[r²SCAN] GaCr₄S₈ [F4̄3m]: Re(ε) at 633 nm = 10, imaginary dielectric function ε2(633 nm) = 4.4
[r²SCAN with HSE06 band edges] double perovskite Sr₂MgMoO₆ [I4/m], Sr on the Mg site (Sr_{Mg}), in the growth limit that most favours this defect: midgap formation energy = 2.35 eV
[GGA-PBEsol] Sc₁₂TiIn₃ [P4/mmm], neutral O in an interstitial position (Oᵢ), vs. pure elements, 32 atoms/cell: defect formation enthalpy ΔHf = -6.37 eV
[r²SCAN+U] Bi₂NiPtO₆ [R3]: energy separation to the next valence band of the same spin = 0.05 eV
[r²SCAN with HSE06 band edges] Lu₃B₅O₁₂ [Pmna], C atom occupying an O lattice site (C_{O}), on the 4g position, fractional coordinates 0.25, 0.66, 0.25 (remark: further charges may be stable): no-phonon line energy for electron trapping by the defect in charge state 0 = 4.47 eV, Franck-Condon shift dFC for capture of an electron by a center of charge 0 = 1.60 eV, average phonon energy ⟨ħω⟩ for electron trapping at a defect of charge 0 = 85 meV, Huang–Rhys factor S (lower bound, electron capture, q = 0) = 18.8, vertical emission energy for radiative electron capture by the 0 state = 2.88 eV
[r²SCAN + spin-orbit coupling] Na₂ZnGe [Cmcm] (remark: The undoped crystal's own electrons and holes change the coefficient by 10 μV/K or more up to 10²⁰ per cm³ at 300 K, up to 10²⁰ at 600 K and up to 10²⁰ at 900 K, and the second set's often at heavier doping and lower temperature too. Those values, of which some even have their sign reversed, hang on the overlap, and on giving electrons and holes the same relaxation time. r2SCAN can close a real gap. HSE06 gives these bands no gap): 300 K thermoelectric power (TEP) without doping = -35 μV/K, 600 K thermoelectric power (TEP) without doping = -48 μV/K, 900 K thermoelectric power (TEP) without doping = -52 μV/K
[r²SCAN] D-type Er₂Si₂O₇: average Er vibrational frequency ωav = 140 cm-1, average Si vibrational frequency ωav = 595 cm-1, average O vibrational frequency ωav = 495 cm-1
[r²SCAN+U+rVV10] CsLiVCl6 [P312]: average volume per atom = 29.4 Å3/atom
[r²SCAN] Zr₃TaO₃NS₄ [P2₁]: average volume per atom = 15.3 Å3/atom
[r²SCAN+rVV10] Pb₂EuI₆ [R3̄m]: basal-plane hole effective mass = 11 m_e
[r²SCAN] ZnGa₃Al₃ [P6₃/m]: avg. Bader charge (Zn) = -0.27 e, avg. Bader charge (Ga) = -0.36 e, avg. Bader charge (Al) = 0.45 e
[r²SCAN+U and HSE06] Li₂NiW₂O₈ [P1̄]: ε∞ = 4.18, vibrational part of the static dielectric constant = 9.03, refractive index = 2.05, linear birefringence = 0.100, electronic zero-frequency reflectivity R(0) = 0.118, electronic part of the polarisability (αel) = 16.5 Å³ per formula unit
[r²SCAN] ZrPd7As2 [I4/mmm]: lattice parameter a = 4.074 Å, unit-cell edge length c = 19.88 Å, ρ = 9.924 g/cc, average distance from each atom to its closest neighbor = 2.591 Å, smallest interatomic separation = 2.526 Å
[M06-SX] Tl₄ZrTe₄ [C2/m], neutral O in an interstitial position (Oᵢ), simulation box of 27 atoms: computed largest gap near EF = 1.569 eV, computed highest occupied to lowest unoccupied eigenvalue gap = 1.569 eV
[MACE-MPA-0 (machine-learned potential)] KRbInCuCl₆ [F4̄3m], 1/1 superlattice: average volume per atom = 26.7 Å3/atom
[r²SCAN+U] NaCoF3 [Cmcm]: Pugh's ductility index (B/G) = 2.35, longitudinal acoustic velocity = 5.25 km s⁻¹, sound velocity vT (shear mode) = 2.74 km s⁻¹, Debye sound velocity vD = 3.06 km s⁻¹, Debye temperature = 405 K, κph,min = 1.2 W/m·K
[r²SCAN+rVV10] CoThBr [P3̄m1]: nearest-neighbour spacing d(Co–Co) = 2.27 Å, minimum cobalt–thorium bond distance d_min = 2.93 Å, minimum thorium–bromine bond distance d_min = 3.11 Å
[r²SCAN] Pt₁₅Zn₄Sb [P4/mmm]: Pt 5d PDOS at EF (states/eV/Pt atom) = 0.83, Zn 3d PDOS at EF (states/eV/Zn atom) = 0.017, Sb 5s PDOS at EF (states/eV/Sb atom) = 0.027, Sb 5p PDOS at EF (states/eV/Sb atom) = 0.14
[r²SCAN + spin-orbit coupling] tetragonal SmVO₄ [I4₁/amd], mobile holes (h⁺): Seebeck coefficient α for a doping density of 1e+18/cm³ at 300 K = 761 μV/K, Seebeck coefficient α for a doping density of 1e+19/cm³ at 300 K = 563 μV/K, Seebeck coefficient α for a doping density of 1e+20/cm³ at 300 K = 367 μV/K, Seebeck coefficient α for a doping density of 1e+21/cm³ at 300 K = 184 μV/K
[HSE06 + spin-orbit coupling] Sr2Bi [I4/mmm], holes: Seebeck coefficient α for a doping density of 1e+20/cm³ at 300 K = 33 μV/K, Seebeck coefficient α for a doping density of 1e+21/cm³ at 300 K = 30 μV/K
[r²SCAN shifted to the HSE06 gap] CsSr₂PaO₅ [Immm]: refractive index along the a axis at 589 nm = 1.85, refractive index at 589 nm for light polarized along b = 1.87, refractive index nc at 589 nm = 1.92
[r²SCAN with HSE06 band edges] BiPO4 [P21/m], interstitial H: trap level Et − Ev (+1/-1) = 3.74 eV, trap depth Ec − Et (+1/-1) = 1.55 eV
[r²SCAN] HfPt₉Sn₂ [P4/mmm]: plasma frequency = 2.01 eV, r.m.s. Fermi speed = 2.99 ×10⁵ m/s, product of resistivity and mean free path = 38.9 ×10⁻¹⁶ Ω m², lowest Drude plasma frequency = 1.74 eV, maximum plasma frequency = 2.13 eV, best-axis ρλ = 34.9 ×10⁻¹⁶ Ω m²
[HSE] Ba₃SnP₃ [P2₁/c], (100) surface, terminated by half a plane of Ba, with P beneath, from the bulk band edges: E_vac − E_VBM = 2.24 eV